compound & symmetry & theory & mean distance from Pb to its 7 nearest neighbours [Å] & mean distance from Sn to its 7 nearest neighbours [Å] \\
\hline
Sn$_{3}$PbO$_{8}$ & Pm & r²SCAN & 2.222 & 2.152 \\